yttrium gallium nitride YGaN2 [Pbca, #61] | r2SCAN | enthalpy of formation -1.06 eV/atom
Y2ScPt2 [P4/mbm] | r2SCAN | enthalpy of formation -1.12 eV/atom
Ba-Rh-Au compound Ba6RhAu2 [P2_1/c, #14] | r2SCAN | 5d-projected local density of states at the Fermi level per eV per barium atom 0.68 | 4d-projected local density of states at the Fermi level per eV per rhodium atom 0.12 | 5d-projected local density of states at the Fermi level per eV per gold atom 0.021
I-4 ZnAl2Se4(100) on R3m MoS2(0001) | r2SCAN+rVV10 | separation work 0.165 J/m² | smallest cross-interface atomic separation 3.38 Å | interfacial dipole -0.118 eV
sodium calcium yttrium bromide NaCa2YBr8 [P2/m, #10] | r2SCAN+rVV10 | convex hull distance ΔE_hull 18 meV per atom | cohesive energy Ec 3.96 eV/atom | calculated density 3.63 g/cm^3
Ti5NbC4 [C2/m] | r2SCAN | 3d-projected local density of states at the Fermi level per eV per titanium atom 0.95 | 4d-projected local density of states at the Fermi level per eV per niobium atom 0.30 | 2p-projected local density of states at the Fermi level per eV per carbon atom 0.093
amorphous Cu36Y31Zr17Co16 | r2SCAN (remark: a learned potential made the glass) | mass density (ρ) 6.474 g/cm^3 | CN_avg 11.853 | average bond length 2.997 Å | formation energy -0.079 eV/atom
film of cubic VH2(111) on perovskite YScO3(100) | r2SCAN+rVV10 | smallest cross-interface atomic separation 2.01 Å | interfacial dipole 1.18 eV
Pb(NH3)2Cl2 [C2/m] | r2SCAN shifted to the HSE06 gap with spin–orbit coupling | direct absorption edge (α = 1 μm⁻¹) 4.15 eV | calculated blueshift of the absorption onset from the bandgap 0.34 eV | direct absorption edge (α = 10 μm⁻¹) 4.34 eV | direct optical absorption coefficient α at λ = 589 nm 0.00 per μm | ideal solar cell efficiency for a 0.5 μm thick absorber with direct absorption only 0.0 %
Sr-Au-In-Ga compound Sr2Au6InGa [C2/m, #12] | r2SCAN | ρλ along the worst axis 36.6 ×10⁻¹⁶ Ω m²
radium copper scandium oxide Ra4Cu2Sc2O9 [Fmmm, #69] | HSE06 | calculated VBM–CBM gap 2.31 eV
Ni2AuZn [P4/mmm] | PBEsol (remark: without LO-TO splitting) | ω_max(Γ) 246 cm⁻¹
epsilon-HfH2 [I4/mmm], electrons | HSE06 with spin–orbit coupling | maximum PF/τ at 300 K 0.92 ×10¹⁰ W/(m K² s) | maximum PF/τ at 600 K 4.9 ×10¹⁰ W/(m K² s) | maximum PF/τ at 900 K 13 ×10¹⁰ W/(m K² s)
magnesium cobalt antimonide MgCoSb6 [C2/m, #12] | r2SCAN+rVV10 | enthalpy of formation -0.08 eV/atom
Na2FeU2(C2O4)6·4H2O [P-1, #2] | r2SCAN+U | convex hull distance ΔE_hull 45 meV per atom | calculated density 3.34 g/cm^3
YAuCuSi2, (100) film, about 10 Å thick, with Pd for the outermost Au | vdW-DF3-opt2 | density of states within about 0.2 eV of the Fermi energy 0.370 states/eV per atom
Na3OCl [Pm-3m], Se on Cl's site | r2SCAN with HSE06 band edges (remark: further charges may be stable) | full width at half maximum of the emission band at 300 K for electron capture at charge 0 0.56 eV
VZr3Se5Te3 [P3m1, #156], on the lattice of VPt3Se5Te3 | HSE03 | net magnetization 0.14 Bohr magnetons per atom
high-temperature LaBO3 | r2SCAN | bulk modulus K 111 GPa
CuHg2BS4 [I-4, #82], S on the Hg site, site 2c at 0 0.5 0.25, in the growth that favours it most | r2SCAN with HSE06 band edges (remark: further charges may be stable) | midgap formation energy 1.44 eV
calcium ruthenium antimonide CaRu2Sb2 [I4/mmm, #139] | r2SCAN | Fermi-level DOS including spin-orbit effects 0.32 per eV per atom
Ni-Au compound NiAu3 [I4/mmm, #139] | r2SCAN | ρλ along the worst axis 11.8 ×10⁻¹⁶ Ω m²
cobalt aluminum lead silicide Co2Al2PbSi [Imma, #74] | r2SCAN | calculated density 7.292 g/cm^3 | mean nearest-neighbour (NN) spacing 2.466 Å | lattice parameter a 5.704 Å | b-axis length 5.721 Å | cell parameter along the c axis 11.37 Å | ⟨dNN⟩ (Pb site, 9-fold coordination) 2.765 Å
monoclinic ZrO2 [P21/c], C on O's site | PBE0 | transition level ε(3+/2-) measured from the VBM 3.34 eV
Ru-Rh-Pd compound RuRh6Pd [P4/mmm, #123] | r2SCAN | plasma frequency ωp 7.05 eV | √⟨v_F²⟩ 4.93 ×10⁵ m/s | λ × ρ0 5.15 ×10⁻¹⁶ Ω m² | smallest principal plasma frequency 6.10 eV | maximum Drude plasma frequency 7.48 eV | ρλ product along the best axis 4.57 ×10⁻¹⁶ Ω m²
thallium molybdenum chloride TlMoCl5 [P-1, #2] | r2SCAN+U+rVV10 shifted to the HSE06 gap | calculated blueshift of the absorption onset from the bandgap 0.50 eV | direct absorption edge (α = 10 μm⁻¹) 2.44 eV | direct optical absorption coefficient α at λ = 589 nm 2.5 per μm | ideal solar cell efficiency for a 0.5 μm thick absorber with direct absorption only 18.4 %
Sm-Dy-Ho compound Sm3DyHo4 [Pmn2_1, #31], neutral Ho-site vacancy, site 4b at 0.25 0.62 0.34, Ho-rich | r2SCAN | energy of formation with atoms fixed at their unrelaxed positions 2.13 eV | change in total magnetization ΔM (4f moments not counted) -2.6 μ_B
terbium iridium germanide TbIrGe2 [Immm, #71] | r2SCAN | mean Tb Bader volume 16.7 Å³ | mean Ir Bader volume 22.7 Å³ | mean Ge Bader volume 18.3 Å³
gold tin germanide Au7Sn2Ge2 [C2/m, #12] | r2SCAN | imaginary part of the dielectric constant due to interband transitions at 3 eV 9.0 | imaginary part of the dielectric constant due to interband transitions at 5 eV 5.4
Sr-Ir-Al compound SrIr2Al2 [P4/nmm, #129] | r2SCAN | principal EFG component Vzz at the Sr site -0.53 ×10²¹ V/m² | (Vxx − Vyy)/Vzz at the Sr site 0.00 | magnitude of e²qQ/h at the Sr site 3.88 MHz | highest-frequency Sr NQR line 0.646 MHz
cobalt platinum silicide Co2PtSi4 [R-3m, #166] | r2SCAN | real permittivity ε′ at 633 nm -5.0 | Im(ε) at 633 nm 15
La-Pd-Zn compound LaPd3Zn9 [C2/m, #12] | r2SCAN | imaginary part of the dielectric constant due to interband transitions at 0.5 eV 143 | imaginary part of the dielectric constant due to interband transitions at 0.75 eV 88 | imaginary part of the dielectric constant due to interband transitions at 1 eV 45 | imaginary part of the dielectric constant due to interband transitions at 1.25 eV 26 | imaginary part of the dielectric constant due to interband transitions at 1.5 eV 19 | imaginary part of the dielectric constant due to interband transitions at 2 eV 13